La5ScZn4 (P4/mmm, No. 123) / DFT-r2SCAN / total spin moment: 0.34 μB/formula unit
LiBa3LuSi2N6 (Cc, No. 9) / r2SCANh / total spin moment: 0.00 μB/formula unit
GaAlP2 (P63mc, No. 186) / DFT-r2SCAN / total spin moment: 0.00 μB/formula unit
CrHfN2 (P4/mmm, No. 123) / DFT-HSE06 (remark: another spin order may be lower) / total spin moment: 2.97 μB/formula unit
La3Pt8Ga3 (Pnnm, No. 58) / r2SCAN+rVV10 / total spin moment: 0.00 μB/formula unit
MgAl2 (Fd-3m, No. 227) / DFT-r2SCAN / total spin moment: 0.00 μB/formula unit
MnO (R-3m) / SCAN / total spin moment: 0.00 μB/formula unit
UCo3B2 (P6/mmm, No. 191) / DFT-r2SCAN / total spin moment: 1.63 μB/formula unit